At the r²SCAN level, Sr2Ag2In in C2/c shows a principal EFG component Vzz at the Sr site of 2.55 ×10²¹ V/m², a quadrupole asymmetry parameter for strontium of 0.52, an abs(CQ) for Sr of 18.8 MHz, a highest nuclear quadrupole resonance frequency of strontium of 3.07 MHz, a principal EFG component Vzz at the Ag site of 12.9 ×10²¹ V/m² and a quadrupole asymmetry parameter for silver of 0.18.
At the r²SCAN level, Ta2VPt in P4_2/mmc, No. 131 shows a principal EFG component Vzz at the Ta site of 13.2 ×10²¹ V/m², a quadrupole asymmetry parameter for tantalum of 0.86, an abs(CQ) for Ta of 1013 MHz, a highest nuclear quadrupole resonance frequency of tantalum of 200 MHz and a quadrupole asymmetry parameter for vanadium of 0.00.
At the r2SCAN+U+rVV10 level, NaTl2TiCl6 in P-1 shows a principal EFG component Vzz at the Na site of 0.22 ×10²¹ V/m², a quadrupole asymmetry parameter for sodium of 0.13, an abs(CQ) for Na of 0.561 MHz, a highest nuclear quadrupole resonance frequency of sodium of 0.281 MHz, a principal EFG component Vzz at the Tl site of -4.58 ×10²¹ V/m² and a quadrupole asymmetry parameter for thallium of 0.05.
According to r²SCAN, LaCu4Ga in Cmmm, No. 65 has a principal EFG component Vzz at the La site of 5.37 ×10²¹ V/m², a quadrupole asymmetry parameter for lanthanum of 0.06, an abs(CQ) for La of 26.8 MHz, a highest nuclear quadrupole resonance frequency of lanthanum of 5.73 MHz, a principal EFG component Vzz at the Ga site of 1.83 ×10²¹ V/m² and a quadrupole asymmetry parameter for gallium of 0.69.
At the r²SCAN level, LaV2Ge2 in I4/mmm, No. 139 shows a principal EFG component Vzz at the La site of -6.86 ×10²¹ V/m², a quadrupole asymmetry parameter for lanthanum of 0.00, an abs(CQ) for La of 34.2 MHz, a highest nuclear quadrupole resonance frequency of lanthanum of 7.32 MHz, a principal EFG component Vzz at the V site of -0.13 ×10²¹ V/m² and a quadrupole asymmetry parameter for vanadium of 0.00.
At the r2SCAN+U level, CoSi(BO3)2 in R-3, No. 148 shows a principal EFG component Vzz at the Co site of 9.66 ×10²¹ V/m², a quadrupole asymmetry parameter for cobalt of 0.00, an abs(CQ) for Co of 98.1 MHz, a highest nuclear quadrupole resonance frequency of cobalt of 21.0 MHz, a principal EFG component Vzz at the Si site of -0.065 ×10²¹ V/m² and a quadrupole asymmetry parameter for silicon of 0.00.
According to r2SCAN+U, Bi2FePdO6 in P2_1/c, No. 14 has a principal EFG component Vzz at the Bi site of -7.92 ×10²¹ V/m², a quadrupole asymmetry parameter for bismuth of 0.69, an abs(CQ) for Bi of 80.8 MHz, a highest nuclear quadrupole resonance frequency of bismuth of 12.9 MHz, a principal EFG component Vzz at the Fe site of -3.99 ×10²¹ V/m² and a quadrupole asymmetry parameter for iron of 0.19.
According to r2SCAN+rVV10, C11H9ClN2O4 in P-1, No. 2 has a principal EFG component Vzz at the Cl site of 34.9 ×10²¹ V/m², a quadrupole asymmetry parameter for chlorine of 0.15, an abs(CQ) for Cl of 69.0 MHz and a highest nuclear quadrupole resonance frequency of chlorine of 34.6 MHz.
According to r²SCAN, VMnRuGa in P4mm has a principal EFG component Vzz at the V site of 1.26 ×10²¹ V/m², a quadrupole asymmetry parameter for vanadium of 0.00, an abs(CQ) for V of 1.59 MHz, a highest nuclear quadrupole resonance frequency of vanadium of 0.340 MHz, a principal EFG component Vzz at the Mn site of -1.57 ×10²¹ V/m² and a quadrupole asymmetry parameter for manganese of 0.00.
At the r²SCAN level, EuZnAsF in P4/nmm, No. 129 shows a principal EFG component Vzz at the F site of 0.60 ×10²¹ V/m² and a quadrupole asymmetry parameter for fluorine of 0.03.
At the r²SCAN level, ThRe4P2 in Cmmm, No. 65 shows a principal EFG component Vzz at the Th site of -21.7 ×10²¹ V/m², a quadrupole asymmetry parameter for thorium of 0.28, an abs(CQ) for Th of 1632 MHz, a highest nuclear quadrupole resonance frequency of thorium of 482 MHz, a principal EFG component Vzz at the P site of 5.89 ×10²¹ V/m² and a quadrupole asymmetry parameter for phosphorus of 0.30.
According to r2SCAN+rVV10, La7FeBr12 in R-3, No. 148 has a principal EFG component Vzz at the Fe site of -2.97 ×10²¹ V/m² and a quadrupole asymmetry parameter for iron of 0.04.